Simulation summary

r2SCAN shifted to the HSE06 gap gives rhombohedral TlYO3 in R-3 a refractive index n (λ → ∞) of 2.13, an ε_inf of 4.55, an index of refraction n for 589 nm light of 2.22, an optical anisotropy Δn in the long-wavelength limit of 0.081, a birefringence (λ = 589 nm) of 0.084 and a Vd of 16. r2SCAN+U+rVV10 shifted to the HSE06 gap predicts that Tl3WBr2Cl6 in P-1 has a refractive index n (λ → ∞) of 2.34, an ε_inf of 5.47, an index of refraction n for 589 nm light of 2.23, an optical anisotropy Δn in the long-wavelength limit of 0.176, a birefringence (λ = 589 nm) of 0.359 and a direct optical absorption onset E_onset at 1 μm⁻¹ of 1.10 eV. r2SCAN shifted to the HSE06 gap gives Cs2KScF6 in Fm-3m a refractive index n (λ → ∞) of 1.50, an ε_inf of 2.24, an index of refraction n for 589 nm light of 1.50, a Vd of 84, a direct optical absorption onset E_onset at 1 μm⁻¹ of 9.25 eV and a calculated absorption onset relative to the band gap of 0.08 eV. r2SCAN+rVV10 shifted to the HSE06 gap gives monoclinic TeBr4 in C2/c a refractive index n (λ → ∞) of 2.45, an ε_inf of 5.98, an index of refraction n for 589 nm light of 2.71, an optical anisotropy Δn in the long-wavelength limit of 0.150, a birefringence (λ = 589 nm) of 0.227 and a Vd of 6.3.